Simulation summary

* Cr4SiSe8 (space group F-43m, #216): r2SCAN+U volume of the conventional unit cell 1142 Å³, number of formula units Z 4
* TaRhSn intermetallic (space group P-62c, #190): r2SCAN meta-GGA volume of the conventional unit cell (Z = 6) 315.0 Å³
* TiMo intermetallic (space group Cmmm, #65): DFT-LDA volume of the conventional unit cell (Z = 2) 59.95 Å³
* MoOS (space group Cmmm, #65): DFT (PBE) volume of the conventional unit cell (Z = 4) 173.5 Å³
* NbS (space group I41md): r2SCAN meta-GGA volume of the conventional unit cell 124.7 Å³, number of formula units Z 4, volume per atom 15.59 Å³
* CsRb3As4O8 (space group Pm, #6): DFT (PBEsol) volume of the conventional unit cell 325.7 Å³, number of atoms in the cell 16
* niobium tungsten boride (NbW2B6) (space group R-3m, #166): PET-OMAD-S (machine-learned potential) volume of the conventional unit cell (hexagonal axes) 238.1 Å³, number of atoms in the cell 27, volume per atom 8.819 Å³
* copper aluminum tin sulfide (CuAlSnS4) (space group I-4, #82): r2SCAN+SOC volume of the conventional unit cell 306.6 Å³, number of atoms in the cell 14
* CaMg2PAs (space group P3m1): HSE06 hybrid DFT volume of the conventional unit cell 112.0 Å³, number of formula units Z 1
* In3Ga2P3As2 (space group Cm): DFT (PBE) volume of the conventional unit cell (20 atoms) 509.0 Å³
* KNa2SbO4 (space group I-42m, #121): r2SCAN meta-GGA volume of the conventional unit cell 258.4 Å³, number of formula units Z 2
* NdGaO3 (space group Pnma): r2SCAN meta-GGA volume of the conventional unit cell (20 atoms) 232.2 Å³
* silver gold selenide (AgAu5Se3) (space group P21/m, #11): r2SCAN+rVV10 volume of the conventional unit cell (Z = 8) 1536 Å³, volume per atom 21.34 Å³
* Hf2SnGeO8 (space group Immm, #71): r2SCAN meta-GGA volume of the conventional unit cell 278.0 Å³, number of formula units Z 2
* Ra2ScNpO6 (space group Fm-3m): r2SCAN meta-GGA volume of the conventional unit cell (Z = 4) 630.0 Å³
* gallium aluminum nitride (GaAl3N4) (space group Cm, #8): PET-OMat-S+D3(BJ) (machine-learned potential) volume of the conventional unit cell 170.9 Å³, number of formula units Z 2, volume per atom 10.68 Å³
* Ca2N (space group P63/mmc): r2SCAN+rVV10 volume of the conventional unit cell (Z = 2) 144.1 Å³
* tin germanide (SnGe) (space group P63/mmc, #194): MACE-MPA-0 (machine-learned potential) volume of the conventional unit cell (8 atoms) 230.5 Å³, volume per atom 28.81 Å³
* hafnium copper sulfide (HfCu3S4) (space group P-43m, #215): HISS volume of the conventional unit cell (8 atoms) 178.6 Å³, volume per atom 22.32 Å³
* Fe2OsAl intermetallic (space group Imma, #74): r2SCAN meta-GGA volume of the conventional unit cell (16 atoms) 207.4 Å³
* In3AlPAs3 (space group R3m, #160): r2SCAN+D4 volume of the conventional unit cell (hexagonal axes) 625.5 Å³, number of formula units Z 3
* InTa3O9 (space group P21/m): r2SCAN+rVV10 volume of the conventional unit cell 309.7 Å³, number of atoms in the cell 26, volume per atom 11.91 Å³
* Ni(OH)2 (space group R-3m, #166): r2SCAN+rVV10 volume of the conventional unit cell (hexagonal axes, Z = 3) 116.0 Å³
* CsTlSiCl5Br (space group Imm2, #44): DFT-LDA volume of the conventional unit cell (18 atoms) 450.8 Å³